DFT results

## Cs2KNp2S7 in I4/mmm
r2SCAN+rVV10 results
nearest neighbours (Np–S): 2.45 Å
nearest neighbours (Cs–S): 3.56 Å
nearest neighbours (K–S): 3.59 Å

## Nb2MoO6 in C2/m
r2SCAN+U results
nearest neighbours (Nb–O): 1.93 Å
nearest neighbours (Mo–O): 2.10 Å

## Y2TiAl3 in R-3m
r2SCAN meta-GGA results
nearest neighbours (Ti–Al): 2.79 Å
nearest neighbours (Y–Al): 3.23 Å

## C6H5ClIN in P212121
r2SCAN+rVV10 results
nearest neighbours (H–N): 1.01 Å
nearest neighbours (C–H): 1.08 Å
nearest neighbours (C–C): 1.38 Å
nearest neighbours (C–N): 1.39 Å
nearest neighbours (C–Cl): 1.74 Å
nearest neighbours (C–I): 2.10 Å